Simulation summary

- Al2Ac in P6/mmm, neutral Al vacancy (V(Al)): r2SCAN meta-GGA vacancy formation energy of the most electronegative element 2.02 eV, vacancy-induced change in total magnetic moment 0.00 μB